Computed values

Sc₂BiTe (space group P6₃/mmc); r2SCAN; unit-cell volume (Z = 2): 211.4 Å³
CsMg2(BF4)5 (space group C2/m); r2SCAN; unit-cell volume: 1446 Å³; number of atoms in the cell: 112
NaBe4As3 (space group P4/mmm); PBEsol; unit-cell volume: 128.7 Å³; number of formula units Z: 1
chalcopyrite ZnSnP2 (space group I-42d); r2SCAN; unit-cell volume (Z = 4): 361.4 Å³
orthorhombic tridymite (silica) (space group C222₁); non-SCC DFTB (tight binding); unit-cell volume: 333.7 Å³; number of atoms in the cell: 24
titanium(III) sulfide (Ti₂S₃) (space group Immm); r2SCAN; unit-cell volume (Z = 2): 174.7 Å³; volume per atom: 17.47 Å³
MgSc₂C₂ (space group P-3m1); rSCAN; unit-cell volume: 66.72 Å³; number of atoms in the cell: 5
TiNi₂Ga (space group P4/mmm); HSEsol; unit-cell volume: 49.65 Å³; number of atoms in the cell: 4
MoFe14Si (space group Cmmm); r2SCAN; unit-cell volume (32 atoms): 379.5 Å³
TiAl3-type TaPt₃; r2SCAN+rVV10; unit-cell volume (8 atoms): 123.5 Å³; volume per atom: 15.43 Å³
Pb₃SnSe₂Te₂ (space group Pmmm); PBEsol; unit-cell volume: 244.4 Å³; number of formula units Z: 1; volume per atom: 30.55 Å³
LiTl₃Cl₆ (space group P2₁/c); r2SCAN+rVV10; unit-cell volume (20 atoms): 512.8 Å³; volume per atom: 25.64 Å³
Hf₃Ta₂AlC₂ (space group P3m1); PET-OMat-S (machine-learned potential); unit-cell volume (8 atoms): 130.4 Å³
In₄AlN₃P₂ (space group R3m); r2SCAN+rVV10; unit-cell volume (hexagonal axes): 537.5 Å³; number of atoms in the cell: 30
NbCu (space group R-3m); PBE; unit-cell volume (hexagonal axes): 92.43 Å³; number of formula units Z: 3
LiAgAl₂S₄ (space group I-4); HSE06; unit-cell volume: 329.6 Å³; number of atoms in the cell: 16
InCuSnBi (space group P3m1); rSCAN; unit-cell volume: 100.9 Å³; number of formula units Z: 1; volume per atom: 25.22 Å³
LiNiN (space group Pmc2₁); r2SCAN; unit-cell volume: 76.44 Å³; number of atoms in the cell: 6; volume per atom: 12.74 Å³
Al4PAs3 (space group Cm); r2SCAN; unit-cell volume (16 atoms): 355.9 Å³; volume per atom: 22.25 Å³
InGaS2 (space group P21/m); r2SCAN; unit-cell volume (8 atoms): 226.1 Å³
Sc₃Mg₃Pd₂Pt (space group P-62m); r2SCAN; unit-cell volume (Z = 1): 172.2 Å³
ordered Rb₀.₅Li₀.₅F (space group C2/c); r2SCAN; unit-cell volume: 497.9 Å³; number of atoms in the cell: 32; volume per atom: 15.56 Å³
MoCu₄ (space group I4/mmm); r2SCAN; unit-cell volume: 123.1 Å³; number of atoms in the cell: 10
Sc₃FeAl₃Ge₂ (space group P-62m); r2SCAN; unit-cell volume (9 atoms): 153.0 Å³; volume per atom: 17.00 Å³